DFT results

Cs2PuAs2O6 (space group C2/m); r2SCAN+rVV10; cell volume V 450.8 Å³; number of formula units Z 2; volume per atom 20.49 Å³
rock-salt SrO (space group Fm-3m); SCAN; cell volume V (Z = 4) 137.4 Å³
Ga2 In2 Sn3 (space group #2); PET-MAD-S 1.6 (machine-learned potential) (remark: doubtful: it relaxed to a cell whose proportions differ from the given one's by over 8%); conventional cell volume (7 atoms) 178.9 Å³; volume per atom 25.56 Å³
Mo1 Pd8 (space group #139); r²SCAN; unit cell volume 267.5 Å³; number of formula units Z 2
Ca2 F6 Rb1 Tl1 (space group #225); r2SCAN0; volume of the conventional unit cell 698.4 Å³; number of formula units Z 4
BaGa2O4 (space group Cccm); r²SCAN; conventional cell volume (28 atoms) 448.8 Å³; volume per atom 16.03 Å³
Cd5SSe4 (space group Immm); SevenNet-l3i5 (machine-learned potential); unit cell volume (20 atoms) 463.7 Å³
Ti3Mo2Pd (space group P4/mmm); r²SCAN; cell volume 94.08 Å³; number of atoms in the cell 6; volume per atom 15.68 Å³